DFT results

At the DFT (PBEsol) level, HgMg3S2Te2 (P3m1) shows an elastic Debye temperature of 195.3 K.
According to SevenNet-l3i5 (machine-learned potential), In3GaPSb3 (Pm, #6) has an elastic Debye temperature of 185.5 K.
At the DFT (PBEsol) level, CsRbCaH4 (Cmcm, #63) shows an elastic Debye temperature of 244.2 K.
At the DFT (PBEsol) level, Hf4PdZn (Cmmm, #65) shows an elastic Debye temperature of 260.2 K.
According to DFT (PBEsol), Pd5S (P-1, #2) has an elastic Debye temperature of 284.5 K.
According to optB88-vdW, ScRhIr2 (P4/mmm, #123) has an elastic Debye temperature of 368.6 K.
According to DFT (PBEsol), Ti4CrN4 (I4/m, #87) has an elastic Debye temperature of 855.3 K.
At the GFN1-xTB (tight binding) level, Al3Ga2P2As3 (Cm, #8) shows an elastic Debye temperature of 348.5 K.
At the r2SCAN meta-GGA level, Y3Co2Ga (P4/mmm, #123) shows an elastic Debye temperature of 332.9 K.
According to DFT (PBEsol), ZrRuSi2 (R-3m) has an elastic Debye temperature of 455.4 K.
According to PET-OMat-S (machine-learned potential), Hf2Ti2Fe3Ir (P4mm) (2 + 2 superlattice) has an elastic Debye temperature of 329.3 K.
At the DFT (PBEsol) level, La2RhAu (R3m, #160) shows an elastic Debye temperature of 169.9 K.
According to DFT (PBEsol), TiIrRhPb (I-4m2, #119) has an elastic Debye temperature of 301.6 K.